Q: What does r2SCAN meta-GGA give for BaCoNiAs2 (I-4m2)?
A: The ρλ along the worst axis is 29.9 ×10⁻¹⁶ Ω m².

Task: estimate the r2SCAN meta-GGA result for Y2Ni4As3P (P-4m2).
Answer: ρλ along the worst axis 35.2 ×10⁻¹⁶ Ω m²

Task: estimate the r2SCAN meta-GGA result for EuAuGe (Imm2).
Answer: ρλ along the worst axis 39.8 ×10⁻¹⁶ Ω m² and degree of transport spin polarisation 10 %

Task: estimate the r2SCAN meta-GGA result for Ir2B (Fdd2).
Answer: ρλ along the worst axis 14.1 ×10⁻¹⁶ Ω m²

Task: estimate the r2SCAN meta-GGA result for Y2Cu3Al (Fmmm).
Answer: ρλ along the worst axis 13.8 ×10⁻¹⁶ Ω m²

Q: What does r2SCAN meta-GGA give for Mg15Zn (P-6m2)?
A: The ρλ along the worst axis is 13.1 ×10⁻¹⁶ Ω m².

Task: estimate the r2SCAN meta-GGA result for Zr6PdAs2 (P-62m).
Answer: ρλ along the worst axis 30.0 ×10⁻¹⁶ Ω m²

Task: estimate the r2SCAN meta-GGA result for SrRuO3 (C2221).
Answer: ρλ along the worst axis 72.6 ×10⁻¹⁶ Ω m²

Task: estimate the r2SCAN+rVV10 result for Ba2SnBr (C2/m).
Answer: ρλ along the worst axis 910 ×10⁻¹⁶ Ω m²

Task: estimate the r2SCAN meta-GGA result for Y2NiAu (Amm2).
Answer: ρλ along the worst axis 25.0 ×10⁻¹⁶ Ω m²

Q: What does r2SCAN meta-GGA give for BaIr2Si2 (P21/c)?
A: The ρλ along the worst axis is 72.5 ×10⁻¹⁶ Ω m².

Task: estimate the r2SCAN meta-GGA result for PuTc2Ge2C (P4/mmm).
Answer: ρλ along the worst axis 25.3 ×10⁻¹⁶ Ω m² and degree of transport spin polarisation -34 %

Task: estimate the r2SCAN meta-GGA result for CaYAgZn (P4mm).
Answer: ρλ along the worst axis 21.1 ×10⁻¹⁶ Ω m²

Task: estimate the r2SCAN meta-GGA result for Mo3MnB4 (Pmm2).
Answer: ρλ along the worst axis 17.1 ×10⁻¹⁶ Ω m² and degree of transport spin polarisation -14 %

Q: What does r2SCAN meta-GGA give for Mg2RhIr2Zn5 (P4/mbm)?
A: The ρλ along the worst axis is 28.5 ×10⁻¹⁶ Ω m².

Task: estimate the r2SCAN meta-GGA result for Fe5B6 (Cmmm).
Answer: ρλ along the worst axis 34.6 ×10⁻¹⁶ Ω m² and degree of transport spin polarisation -2 %